- tetragonal TiMn<sub>4</sub>Al<sub>3</sub> in P4/mmm: DFT (r2SCAN) real dielectric function ε<sub>1</sub>(633 nm) 1.0, imaginary part of the dielectric function at 633 nm 19
- Ca2PdPt3Sn4 in P-4m2: DFT (r2SCAN) real dielectric function ε<sub>1</sub>(633 nm) -11, imaginary part of the dielectric function at 633 nm 12